{"compound": "PbSnPoSe", "space_group": "No. 160", "method": "r2SCAN+rVV10", "VB1–VB2 splitting [eV]": 1.45}